Simulation summary

(1 0 1) BiLu2O2 surface in I4/mmm, tetragonal, O-terminated, with Lu beneath by r²SCAN => work function Φ 2.4 eV
VTiO4 in P2/c, monoclinic by r²SCAN+U => ⟨q_Bader⟩(Ti) 2.40 e, ⟨q_Bader⟩(V) 2.25 e, ⟨q_Bader⟩(O) -1.16 e
SnCu14Ni in Amm2, orthorhombic by r²SCAN => Sn 5p PDOS per atom integrated over occupied states 3.3, E_F-referenced center of mass of the occupied Sn 5p partial DOS -4.66 eV
Be2CdS2Se in R3m, rhombohedral by PET-OMAD-S (machine-learned potential) => single-crystal elastic constant C44 27.12 GPa, ν_H 0.303, longitudinal wave speed c_L in a polycrystal 5.162 km s⁻¹, S-wave velocity of the polycrystalline material 2.743 km s⁻¹, Debye temperature derived from elastic moduli 347.2 K
monolayer HfS2 stacked on monolayer TeO2 by r²SCAN+rVV10 with HSE06 band edges => conduction band step from the bottom layer to the top layer -1.94 eV
Zn2Pd2Ca3As4 in P-3m1, trigonal by r²SCAN => average atomic basin volume of calcium from Bader analysis 14.0 Å^3, average atomic basin volume of palladium from Bader analysis 23.4 Å^3, average atomic basin volume of zinc from Bader analysis 15.5 Å^3, average atomic basin volume of arsenic from Bader analysis 28.4 Å^3
BiTa3(PO4)6 in R3 by r²SCAN => incompressibility 58 GPa
AlCa2GeAs in P21/m, monoclinic by r²SCAN => C46 5.6 GPa
Ti4GeSi7 in I212121, orthorhombic, at 300 K by r²SCAN (remark: metallic, and in good metals electrons carry most of the heat; the lattice part leaves out scattering by electrons, so may be too high) => κ_e (Wiedemann–Franz, 300 K) 52 W/mK, a-axis phonon thermal conductivity κ_ph 11 W/mK, b-direction phonon thermal conductivity k_ph 14 W/mK, κ_L,c 10 W/mK
PaGaTl2Cl8 in P2/m, monoclinic by r²SCAN+rVV10 => energy above the ground-state hull 143 meV atom⁻¹, energy of cohesion 3.66 eV per atom, ρ_calc 4.10 g/cm³, formation energy with SOC -1.545 eV per atom
cubic perovskite MnCsCl3 by r²SCAN+U+rVV10 and HSE06 => maximum polar LO phonon wavenumber 276 cm⁻¹
IrAsSe in Pca21, orthorhombic by r²SCAN => C11 359 GPa, C12 70.4 GPa, C13 71.6 GPa, C22 352 GPa, C23 69.9 GPa, C33 362 GPa
AlCl4 in C2/m by r²SCAN+rVV10 => frequency of the highest phonon mode 549 cm⁻¹, first moment of the normalized phonon density of states 212 cm⁻¹, Debye temperature from the first moment of the phonon density of states 406 K, max. phononic bandgap width 51 cm⁻¹, energy of zero-point lattice vibrations 39.4 meV atom⁻¹, constant-volume specific heat (Cv, 298 K) 0.661 kJ/(kg K)
(10-10) MnAgSe2 surface in P-3m1, trigonal, 9.8 Å film by optB88-vdW => magnetic moment per atom 1.0 μ_B/atom
(1 0 1) Rh4HfMg3 surface in P4/mmm, tetragonal, terminated by half a plane of Rh, with 2 Mg beneath by r²SCAN => work function Φ 4.1 eV
orthorhombic Hf3AlN(010) deposited on tetragonal TiSb2(101) by r²SCAN+rVV10 => interfacial work of separation 3.31 J m⁻², shortest interfacial contact distance 2.90 Å, Φ(film) − Φ(substrate) -0.0653 eV
Ba2MgMoO6 in Fm-3m, N on O's site, in the growth that favours it most by r²SCAN with HSE06 band edges (remark: further charges may be stable) => energy of formation for net charge +1 with the electron chemical potential at the VBM 0.82 eV, energy of formation for net charge 0 with the electron chemical potential at the VBM 2.30 eV, energy of formation for net charge -1 with the electron chemical potential at the VBM 3.77 eV
GeMo4Se8 in F-43m, cubic by r²SCAN+rVV10 => formation energy per atom -0.6 eV per atom
In2CaSb in P4/mmm, tetragonal, at 4.5 GPa by mBEEF => cell volume per atom 24 Å³ per atom
orthorhombic CsS(011) on trigonal ZrS2(0001) by r²SCAN+rVV10 with HSE06 band edges => valence band step from the substrate to the film 0.969 eV, conduction band step from the substrate to the film 2.00 eV
In5LaBa4 in P4/mmm, tetragonal by r²SCAN => C11 37.1 GPa, C12 23.5 GPa, C13 21.6 GPa, C33 41.4 GPa, C44 23.7 GPa, C66 26.7 GPa
TiSe in P-6m2, hexagonal by HSE12 => mean density of states in a window of roughly ±0.2 eV centred on E_F 0.094 states/eV per atom
Ga8Ge12Sb14Te66 glass (at.%) by r²SCAN+rVV10 (remark: a learned potential made the glass) => harmonic heat capacity at 100 K 0.175 kJ/(kg K), harmonic heat capacity at 150 K 0.195 kJ/(kg K), harmonic heat capacity at 200 K 0.204 kJ/(kg K), harmonic heat capacity at 250 K 0.208 kJ/(kg K), harmonic heat capacity at 300 K 0.210 kJ/(kg K), harmonic heat capacity at 400 K 0.213 kJ/(kg K)
Zr5O2N5 in Cm, monoclinic by r²SCAN => formation energy per atom -2.3 eV per atom